Crystal; Space group; Theory; Result
orthorhombic PdY2La; Pnma; DFT (r2SCAN); conventional cell volume (16 atoms) 478.9 Å³
orthorhombic AuAg2Cl4; Cmmm; r²SCAN+rVV10; cell volume V (Z = 4) 634.2 Å³